{"compound": "FeReF7", "space_group": "P-1", "method": "r2SCAN+U+rVV10", "magnetic moment [μB/formula unit]": 0.00}
{"compound": "Ir5Nb2Ni", "space_group": "#123", "method": "r2SCAN", "magnetic moment [μB/formula unit]": 0.00}